BeZn3O4 (Pmn2_1, orthorhombic)
functional: DFT-HSE06
unit-cell volume: 166.4 Å³
number of atoms in the cell: 16
volume per atom: 10.40 Å³